Simulation summary

TlAlPAs (R3m, #160) by SG4 -> volume 24.7 Å³ per atom
Y4Pt2Ag (R-3m) by r²SCAN -> resistivity times mean free path along worst axis 17.0 ×10⁻¹⁶ Ω m²